First-principles data

r2SCAN with HSE06 band edges run on NaBS2 (R-3c), Be on B's site finished: transition level above valence band (0/-1) = 0.90 eV, transition level below conduction band (0/-1) = 2.59 eV
r2SCAN run on BiO₄V (Pnna) finished: energy above hull = 61 meV/atom, cohesive energy = 5.11 eV/atom, density = 6.91 g/cm³, formation energy with spin-orbit coupling = -1.977 eV/atom [experimental value: BiO4V (pucherite, Pbcn): density 6.69 g/cm³]
r2SCAN run on Au₃HfMg₂ (P4/mmm) finished: field gradient Vzz (Mg) = 0.05 ×10²¹ V/m², field gradient's asymmetry (Mg) = 0.00, quadrupole coupling size (Mg) = 0.264 MHz, highest NQR line (Mg) = 0.079 MHz, field gradient's asymmetry (Hf) = 0.00
r2SCAN+rVV10 shifted to the HSE06 gap run on Br₃K₂Rb (P3̄m1) finished: refractive index at long wavelengths = 1.61, electronic permittivity = 2.59, refractive index at 589 nm = 1.63, birefringence at long wavelengths = 0.001, birefringence at 589 nm = 0.001, Abbe number = 39
r2SCAN+rVV10 run on HfZn2Sn (P4/mmm) finished: volume = 17.6 Å³ per atom
HSE06 run on IIn₃O₄ (P4/mmm) finished: calculated band gap = 0.77 eV
r2SCAN run on Al₁₂CrFe (Amm2) finished: magnetisation = 0.025 T, spin polarisation at Fermi level = -17 %
r2SCAN+rVV10 run on OSbSe (C2), absolute temperature 300 K finished: cubic forces at classical thermal displacements percent of harmonic = 18, four phonon percent of heat carrying phonons scattering = 10, tunnelling percent of conductivity = 4
HSE06 run on AsGa, Sn–S defect pair (Sn(Ga)–S(As)) finished: net spin moment (charge +2) = 0 μB, net spin moment (charge 0) = 0 μB
r2SCAN + SOC run on Cd₂HgO₃ (Imm2), holes (remark: The undoped crystal's own electrons and holes change the coefficient by 10 μV/K or more up to 10²⁰ per cm³ at 300 K, up to 10²⁰ at 600 K and up to 10²¹ at 900 K, and the second set's often at heavier doping and lower temperature too. Those values, of which some even have their sign reversed, hang on the gap, and on giving electrons and holes the same relaxation time. r2SCAN usually makes a gap too narrow. HSE06 gives these bands a gap of 0.29 eV) finished: highest power factor over relaxation time (300 K) = 15 ×10¹⁰ W/(m K² s), highest power factor over relaxation time (600 K) = 39 ×10¹⁰ W/(m K² s), highest power factor over relaxation time (900 K) = 50 ×10¹⁰ W/(m K² s)
r2SCAN + SOC run on Ca5GeSe6 (C2/m), holes finished: Seebeck coefficient at 600 K (doping 1e+18 per cm³) = 740 μV/K, Seebeck coefficient at 600 K (doping 1e+19 per cm³) = 541 μV/K, Seebeck coefficient at 600 K (doping 1e+20 per cm³) = 344 μV/K, Seebeck coefficient at 600 K (doping 1e+21 per cm³) = 153 μV/K
r2SCAN+U run on olivine AsFeLiO₄ finished: mean phonon frequency (Li) = 302 cm-1, mean phonon frequency (Fe) = 201 cm-1, mean phonon frequency (As) = 327 cm-1, mean phonon frequency (O) = 453 cm-1
r2SCAN run on wurtzite-stannite Cu₂GeS₄Zn (Pmn2₁) finished: lattice thermal conductivity in its best direction at 300 K by the Boltzmann equation in r2SCAN = 9.33 W/(m K)
r2SCAN+rVV10 run on CaRb₂S₄Th (P2/m) finished: volume = 28.7 Å³ per atom
r2SCAN and r2SCAN+rVV10 run on BeTe₄Zn₃ (I4̄2m) (remark: signs depend on the cell's orientation) finished: ions' part of the Pockels coefficient (r63) = 0.08 pm/V, ions' part of the Pockels coefficient (r41) = 0.04 pm/V
r2SCAN run on N₄Ta₃Ti (Pm3̄m) finished: least plasma energy over polarisations = 10.35 eV, ratio of the second-greatest to the greatest of the three principal plasma energies = 1, share of sunlight that a flat surface absorbs = 9 %, transmittance of daylight through a film 10 nm thick = 35 %, plasmonic quality −ε1/ε2 at 633 nm = 4.08, reflectance at 633 nm = 91 %
r2SCAN+rVV10 run on 1L arsenene contacted by RuO₂(110) finished: unrelaxed work of separation = 1.48 J/m², spacing = 1.44 Å, work function of the contact = 5.47 eV, change of vacuum level on adding the sheet = -1.20 eV
r2SCAN+rVV10 run on Mg₃P₂ (P3̄m1) finished: bulk modulus = 67 GPa
r2SCAN + SOC run on BiK₂NpO₆ (Fm3̄m) finished: valence spin splitting = 0.00 meV, valence spin splitting coefficient α = 0.00 eV Å, conduction spin splitting = 0.00 meV, conduction spin splitting coefficient α = 0.00 eV Å
r2SCAN+U run on BiFe₂InO₆ (R3) finished: mean phonon frequency (Bi) = 101 cm-1, mean phonon frequency (Fe) = 246 cm-1, mean phonon frequency (In) = 161 cm-1, mean phonon frequency (O) = 395 cm-1
r2SCAN run on GeMgNi (Pnma) finished: rms displacement at 298 K (Mg, a) = 0.101 Å, rms displacement at 298 K (Mg, b) = 0.100 Å, rms displacement at 298 K (Mg, c) = 0.099 Å, rms displacement at 298 K (Ni, a) = 0.096 Å, rms displacement at 298 K (Ni, b) = 0.089 Å, rms displacement at 298 K (Ni, c) = 0.083 Å
HSE06 run on CsN₂V (Fd3̄m) finished: calculated smallest direct gap = 1.317 eV
r2SCAN+rVV10 run on Hg₂O₄S (P2/c) finished: bulk over shear modulus = 3.00, longitudinal sound speed = 3.13 km/s, transverse sound speed = 1.50 km/s, mean sound speed = 1.69 km/s, Debye temperature = 198 K, minimum lattice thermal conductivity = 0.53 W/(m K)
r2SCAN run on B2 W₀.₅Mo₀.₅ finished: plasma energy = 7.4 eV, root mean square Fermi speed = 0.81 ×10⁶ m/s, coupling weighted logarithmic mean phonon energy = 21 meV, coupling weighted root mean square phonon energy = 23 meV, lambda times mean square phonon energy = 180 meV², phonon energy below which half of lambda lies = 23 meV
HSE06+D3 run on HP1-SiS2 (P21/c), +0.8% uniaxial strain along [010] finished: lowest optical phonon at the zone centre (negative if imaginary) = 76.61 cm⁻¹
LDA run on CsRbS₄Y₂ (P6̄m2) finished: volume = 26.1 Å³ per atom
r2SCAN run on CoGaGe₄Re₂ (P4̄n2) finished: net magnetic moment = 0.00 μB per atom
MS1 run on Cs2PdTe2 (Immm) finished: calculated band gap = 1.08 eV
r2SCAN run on La₂NiRu₂ (Immm) finished: nearest neighbours (Ru–Ru) = 2.43 Å, nearest neighbours (Ni–Ru) = 2.62 Å, nearest neighbours (La–Ni) = 3.02 Å
r2SCAN + SOC run on CsAlH4 (Pnma), holes (remark: The holes are so heavy that they may hop rather than move in bands, which the calculation assumes) finished: Seebeck coefficient at 600 K (doping 1e+18 per cm³) = 832 μV/K, Seebeck coefficient at 600 K (doping 1e+19 per cm³) = 633 μV/K, Seebeck coefficient at 600 K (doping 1e+20 per cm³) = 435 μV/K, Seebeck coefficient at 600 K (doping 1e+21 per cm³) = 235 μV/K
r2SCAN run on CoMg₃Rh₂Sn₃ (P6̄2m) finished: states at the Fermi level = 0.42 per eV per atom
r2SCAN run on InO₄Ru (P2₁/c), absolute temperature 600 K finished: frequency below which heat is carried in 100 nm grains (50%) = 88 cm-1, frequency below which heat is carried in 100 nm grains (90%) = 253 cm-1